## monoclinic HP2 (C2/m, monoclinic)
r2SCAN+rVV10 results
ω_max(Γ) without LO-TO splitting: 2319 1/cm
frequency of the most intense Raman mode in the 120–400 cm⁻¹ range: 222 1/cm
scattering efficiency S of the strongest band at Raman shifts from 120 to 400 cm⁻¹: 1198.5 10⁻⁹ per cm and steradian
area of the dominant Raman band in the 120–400 cm⁻¹ window normalised to the whole-spectrum area: 9 %
total Raman efficiency S_tot in the 120–400 cm⁻¹ window without LO lines: 1770.3 10⁻⁹ per cm and steradian